DFT (r2SCAN) gives Y2BiSe (P63/mmc) a magnetic moment per formula unit of 0.00 μB.

r2SCAN+rVV10 predicts that Y2Se3 (R-3m) has a net moment of 0.00 μB/formula unit.

rev-vdW-DF2 gives copper(I) bromide (Fddd) a magnetic moment of 0.00 μB per formula unit.

r2SCAN+rVV10 gives Gd₆IrI₁₀ (P1̄) a magnetic moment of 0.00 μB per formula unit.

DFT (r2SCAN) predicts that YMn₂Ir₄Si₂ (I4/mmm) has a total magnetic moment of 0.00 μB per formula unit.

DFT (r2SCAN) predicts that Fe₈Co₄SiGe₃ (P4̄3m) (remark: another spin order may be lower) has a magnetic moment of 23.29 μB/formula unit.

r2SCAN+U predicts that Ba₂SrFe₂O₆ (I4/mmm) has a net magnetic moment of 0.00 μB per formula unit.

DFT (r2SCAN) predicts that MgCdCoAs₂O₈ (P1) (remark: another spin order may be lower) has a magnetic moment of 3.00 μB/formula unit.

r2SCAN+rVV10 gives TlGeF₃ (R3m) a net moment m per formula unit of 0.00 μB.

r2SCAN+rVV10 gives ZnGa₂Cl₄ (P2₁/c) a total spin moment of 0.00 μB per formula unit.

DFT (LDA) predicts that Ba2CaOsO6 (Fm-3m) has a total magnetic moment of 0.34 μB/formula unit.

DFT (r2SCAN) gives BaYO(BO3) (P-6) a total spin moment of 0.00 μB per formula unit.

DFT (r2SCAN) predicts that SrAl3B (Cmmm) has a total magnetic moment per formula unit of 0.00 μB.

DFT-PBE predicts that aluminum tantalate (Pnc2) has a net magnetic moment of 0.00 μB per formula unit.

LAK predicts that Li₃CuF₆ (R3̄) (remark: other calculations of this phase find no net moment) has a magnetic moment of 2.0 μB/formula unit.

DFT (r2SCAN) predicts that V7Ru (Im-3m) has a net magnetisation of 1.26 μB per formula unit.

DFT (r2SCAN) predicts that K4PaO5 (P-1) has a total spin moment of 1.0 μB per formula unit.

r2SCAN+U predicts that vanadium monoxide (Pmmn) has a magnetic moment per formula unit of 0.00 μB.

DFT (r2SCAN) predicts that calcium molybdate (Cmcm) has a magnetic moment per formula unit of 0.00 μB.

DFT (r2SCAN) predicts that NiOsIr (Imm2) has a total magnetic moment of 0.00 μB per formula unit.

DFT (r2SCAN) predicts that Ba₃TlN (C2/m) has a total spin moment of 0.00 μB/formula unit.

DFT (r2SCAN) predicts that Ni₆MnS₈ (Fm3̄m) (remark: another spin order may be lower) has a magnetic moment of 4.56 μB/formula unit.

r2SCAN+U+rVV10 gives vanadium pentoxide (P2₁/m) a net moment per formula unit of 0.00 μB.

hybrid DFT (HSE06) predicts that strontium magnesium pyrophosphate (P2₁/c) has a net moment m per formula unit of 0.00 μB.